Within DFT-r2SCAN, monoclinic Rh<sub>2</sub>BiTe<sub>3</sub> (space group Pc, No. 7) is found to have a total magnetic moment of 0.00 μB/formula unit. Within DFT-PBE, tetragonal Ir<sub>5</sub>VSc<sub>2</sub>B<sub>2</sub> (space group P4/mbm, No. 127) (remark: other calculations of this phase find no net moment) is found to have a total magnetic moment per formula unit of 0.51 μB. RaO (space group P63/mmc) was studied in DFT-r2SCAN, where its magnetic moment equals 0.00 μB per formula unit. Within rVV10, Hf2MoTi2S5Se5 (space group Cm) (remark: another spin order may be lower) is found to have a total moment μ<sub>tot</sub> of 1.66 μB per formula unit. orthorhombic Al<sub>2</sub>PdSc (space group Cmcm, No. 63) was studied in DFT-r2SCAN, where its total magnetic moment per formula unit equals 0.00 μB. cubic IrMgBa<sub>2</sub>O<sub>6</sub> (space group Fm-3m, No. 225) was studied in DFT-HSE06, where its magnetic moment per formula unit equals 0.00 μB. tetragonal Be<sub>20</sub>PoS<sub>19</sub> (space group I-4, No. 82) was studied in DFT-r2SCAN, where its total spin moment equals 0.00 μB per formula unit. Within DFT-r2SCAN, monoclinic Au<sub>2</sub>La<sub>5</sub> (space group C2/c, No. 15) is found to have a total spin moment per formula unit of 0.00 μB.